Task: estimate the HSE06 result for LiMg2AlSe4 (space group I-42m).
Answer: total spin moment 0.00 μB per formula unit

Task: estimate the r2SCAN result for LaPd3S4 (space group Pm-3n).
Answer: net moment per formula unit 0.00 μB

Task: estimate the PBE result for SrAuOBr (space group Cmcm).
Answer: magnetic moment per formula unit 0.00 μB

Task: estimate the r2SCAN result for LiNpO2(PO4) (space group P-1).
Answer: magnetic moment per formula unit 1.00 μB

Q: What does r2SCAN give for WCoSn (space group F-43m)?
A: The magnetic moment is 1.0 μB/formula unit.

Task: estimate the SCAN result for cubic CaVO3 (space group Pm-3m) (remark: another spin order may be lower).
Answer: total magnetic moment 0.99 μB/formula unit

Task: estimate the r2SCAN result for LiN (space group Immm).
Answer: total spin moment per formula unit 0.00 μB

Task: estimate the optB86b-vdW result for La5Se7 (space group C2/m).
Answer: net magnetisation 0.00 μB per formula unit